Calculated properties

When InGeS$_{3}$ (P$\bar{3}$1m, No. 162) is calculated with vdW-DF3-opt2, the conventional cell volume is 224.3 Å³ and the number of formula units Z is 2.

We ran r2SCAN+rVV10 on Ba6Sb3P (P21/c) and found that its conventional cell volume is 899.0 Å³ and its number of formula units Z is 2.